Compound & Space group & Theory & Unit cell volume (16 atoms) [Å³] & Volume per atom [Å³] \\
\hline
Li$_2$CuBe & F-43m & r2SCAN & 185.6 & 11.60 \\